{"compound": "low quartz (silicon dioxide)", "system": "substitutional magnesium impurity at the silicon site neighboring a substitutional boron impurity at the silicon site (Mg_Si–B_Si)", "method": "HSE06 hybrid DFT", "remark": "the host may rearrange around B_Si–Mg_Si(+2); the host may rearrange around Mg_Si(+1); a lower state of Mg_Si(+1) may be missing", "Eb (> 0 is attractive) for p-type limit, EF = Ev [eV]": 1.72}
{"compound": "β-gallia", "space_group": "C2/m, No. 12", "system": "native gallium interstitial neighboring a substitutional zinc impurity at the gallium site (Ga_i–Zn_Ga)", "method": "HSE06 hybrid DFT", "Eb (> 0 is attractive) for Fermi level at the host's own trapped hole's level [eV]": 1.05, "Eb (> 0 is attractive) for EF = Ev + Eg/2 [eV]": 2.23, "Eb (> 0 is attractive) for n-type limit, EF = Ec [eV]": 0.99, "Eb (> 0 is attractive) for neutral defects [eV]": 4.20}
{"compound": "bixbyite indium sesquioxide", "system": "substitutional molybdenum impurity at the indium site neighboring a substitutional fluorine impurity at the oxygen site (Mo_In–F_O)", "method": "HSE06 hybrid DFT", "Eb (> 0 is attractive) for Fermi level at the host's own trapped hole's level [eV]": -1.13, "Eb (> 0 is attractive) for EF = Ev + Eg/2 [eV]": -1.13, "Eb (> 0 is attractive) for n-type limit, EF = Ec [eV]": -0.48, "Eb (> 0 is attractive) for neutral defects [eV]": -0.48}
{"compound": "InGaZnO4 (indium gallium zinc oxide)", "space_group": "P2/m, No. 10", "system": "substitutional hafnium impurity at the indium site neighboring gallium on the zinc site (Hf_In–Ga_Zn), ordered arrangement of the alloy atoms", "method": "r2SCAN meta-GGA", "Eb (> 0 is attractive) for (Ga_Zn-Hf_In) (q = +2) formed from Ga_Zn (q = +1) + Hf_In (q = +1) [eV]": -0.23}
{"compound": "monoclinic HfO2", "space_group": "P21/c", "system": "Si on Hf's site next to interstitial Cu", "method": "HSE06 hybrid DFT", "remark": "some electrons of Si_Hf(-2) may be the host's own", "Eb (> 0 is attractive) for (Si_Hf-Cu_i) (q = -1) formed from Si_Hf (q = -2) + Cu_i (q = +1) [eV]": 2.20}
{"compound": "θ-aluminium oxide", "system": "interstitial hydrogen neighboring the oxygen vacancy (H_i–V_O)", "method": "r2SCAN meta-GGA", "Eb (> 0 is attractive) for (V_O-H_i) (q = +3) formed from V_O (q = +2) + H_i (q = +1) [eV]": -0.61, "Eb (> 0 is attractive) for (V_O-H_i) (q = -1) formed from V_O (q = 0) + H_i (q = -1) [eV]": 0.06}
{"compound": "2H-aluminium nitride", "system": "substitutional lithium impurity at the aluminum site neighboring a substitutional hafnium impurity at the aluminum site (Li_Al–Hf_Al)", "method": "HSE06 hybrid DFT", "Eb (> 0 is attractive) for p-type limit, EF = Ev [eV]": -0.05, "Eb (> 0 is attractive) for EF = Ev + Eg/2 [eV]": 1.37, "Eb (> 0 is attractive) for n-type limit, EF = Ec [eV]": 0.56, "Eb (> 0 is attractive) for neutral defects [eV]": 4.68}
{"compound": "HfZrO4", "space_group": "Pc", "system": "Al on Zr's site next to Y on Zr's site, an ordered alloy", "method": "HSE06 hybrid DFT", "Eb (> 0 is attractive) for (Al_Zr-Y_Zr) (q = 0) formed from Al_Zr (q = 0) + Y_Zr (q = 0) [eV]": 1.28, "Eb (> 0 is attractive) for (Al_Zr-Y_Zr) (q = -2) formed from Al_Zr (q = -1) + Y_Zr (q = -1) [eV]": -0.04}
{"compound": "CaF2 (calcium difluoride)", "space_group": "Fm-3m, No. 225", "system": "fluorine vacancy neighboring a substitutional sodium impurity at the calcium site (V_F–Na_Ca)", "method": "HSE06 hybrid DFT", "Eb (> 0 is attractive) for (Na_Ca-V_F) (q = +1) formed from Na_Ca (q = 0) + V_F (q = +1) [eV]": 0.22, "Eb (> 0 is attractive) for (Na_Ca-V_F) (q = 0) formed from Na_Ca (q = -1) + V_F (q = +1) [eV]": 0.70, "Eb (> 0 is attractive) for (Na_Ca-V_F) (q = -1) formed from Na_Ca (q = -1) + V_F (q = 0) [eV]": 0.04, "Eb (> 0 is attractive) for (Na_Ca-V_F) (q = -2) formed from Na_Ca (q = -1) + V_F (q = -1) [eV]": -0.66}
{"compound": "zinc-blende Si0.5Ge0.5", "space_group": "F-43m, No. 216", "system": "interstitial oxygen neighboring the germanium vacancy (O_i–V_Ge), ordered arrangement of the alloy atoms", "method": "HSE06 hybrid DFT", "remark": "v_Ge–O_i can rearrange into a lower defect; v_Ge(-1) can rearrange into a lower defect", "Eb (> 0 is attractive) for EF = Ev + Eg/2 [eV]": 2.54}
{"compound": "zinc-blende gallium(III) antimonide", "space_group": "F-43m, No. 216", "system": "antimony vacancy neighboring a substitutional tellurium impurity at the antimony site (V_Sb–Te_Sb)", "method": "HSE06 hybrid DFT", "remark": "Te_Sb–v_Sb can rearrange into a lower defect; v_Sb(-1) can rearrange into a lower defect; v_Sb can rearrange into a lower defect", "Eb (> 0 is attractive) for n-type limit, EF = Ec [eV]": 0.75}
{"compound": "diamond cubic elemental silicon", "system": "interstitial oxygen neighboring a boron substitutional (O_i–B_Si)", "method": "r2SCAN meta-GGA", "Eb (> 0 is attractive) for (B_Si-O_i) (q = -1) formed from B_Si (q = -1) + O_i (q = 0) [eV]": 0.24}